crystal  symmetry  functional  result
Sr3LaSi8  R32  RPBE  unit cell volume (hexagonal axes, 36 atoms) 863.1 Å³
tetragonal V₂N  #136  PBE  cell volume V (Z = 2) 64.45 Å³
wurtzite GaP  #186  PBE+D3(BJ)  unit cell volume 82.60 Å³; number of atoms in the cell 4
trigonal Ba₂La₃Ti₃NbO₁₅  #158  HSE06  cell volume V (Z = 2) 632.2 Å³
monoclinic Ag₂H₆P₂IBr  #6  r²SCAN  unit cell volume (12 atoms) 222.8 Å³
cubic V₁₂CoPd₃  #202  MACE-MPA-0 (machine-learned potential)  cell volume (64 atoms) 859.5 Å³; volume per atom 13.43 Å³
rhombohedral Y₂FePt₃  #166  r²SCAN  volume of the conventional unit cell (hexagonal axes, 18 atoms) 328.5 Å³; volume per atom 18.25 Å³
InAl2B2N5  Imm2  LDA  cell volume V 179.5 Å³; number of atoms in the cell 20; volume per atom 8.975 Å³
carobbiite (KF)  -  LDA  volume of the conventional unit cell (8 atoms) 138.2 Å³; volume per atom 17.27 Å³
trigonal Ti₉O₂N₄  #165  r²SCAN  conventional cell volume (30 atoms) 333.6 Å³
cubic PbGe  #216  PBE  unit-cell volume (8 atoms) 265.7 Å³
Ir5InGa4  P4/mmm  r²SCAN+D3(BJ)  unit cell volume 142.6 Å³; number of formula units Z 1
BaPdP2  Cmcm  r²SCAN  volume of the conventional unit cell (Z = 4) 340.1 Å³
monoclinic In₂Si₂O₇  #12  SevenNet-0 (machine-learned potential)  unit cell volume 273.3 Å³; number of atoms in the cell 22; volume per atom 12.42 Å³
orthorhombic Sr₅Bi₆NiO₁₂Br₆  #38  r²SCAN+rVV10  unit-cell volume (60 atoms) 1233 Å³; volume per atom 20.55 Å³
orthorhombic PbCaO₂  #51  PBE  unit cell volume (8 atoms) 134.3 Å³
orthorhombic Y₅AlN₆  #65  HSE06  unit cell volume (Z = 2) 329.9 Å³
CdHg3Zn4S8  P3m1  Stillinger-Weber (force field)  unit cell volume 356.5 Å³; number of formula units Z 1; volume per atom 22.28 Å³
tetragonal Ta₃W₅  #123  PET-MAD-S 1.6 (machine-learned potential)  unit cell volume (8 atoms) 132.9 Å³
monoclinic Ti₂Nb₂N₃  #12  PBEsol  unit cell volume (14 atoms) 155.0 Å³
cubic WV  #227  LDA  unit cell volume 224.0 Å³; number of formula units Z 8; volume per atom 14.00 Å³
InGaAl2B2As6  Pm  PBEsol  unit cell volume 242.6 Å³; number of formula units Z 1
CsBaFe2Br8  P1  r²SCAN+U+rVV10  unit cell volume (12 atoms) 431.8 Å³; volume per atom 35.98 Å³
tetragonal CaTiO₃  #99  LDA  unit cell volume (Z = 1) 56.07 Å³
tetragonal Ag₂CdSe₄  #88  PBEsol  conventional cell volume 620.6 Å³; number of atoms in the cell 28; volume per atom 22.17 Å³
cubic Ca₂AuPd  #225  HSEsol  cell volume (16 atoms) 358.0 Å³; volume per atom 22.37 Å³
tetragonal Hf₂RuZn  #123  PBEsol  unit-cell volume (Z = 1) 67.92 Å³; volume per atom 16.98 Å³
B2 MgPd  -  PBEsol  cell volume 31.28 Å³; number of atoms in the cell 2
hexagonal WMo₃C₄  #187  AM05  unit-cell volume (8 atoms) 80.94 Å³
Tm6SeO12  R-3  HSE06  unit cell volume (hexagonal axes) 710.8 Å³; number of formula units Z 3; volume per atom 12.47 Å³
monoclinic HfZrTi₂O₈  #6  PET-OMat-S (machine-learned potential)  unit cell volume (12 atoms) 228.2 Å³; volume per atom 19.02 Å³
monoclinic Ca₄Te₃I₂  #12  r²SCAN+rVV10  unit cell volume (18 atoms) 637.4 Å³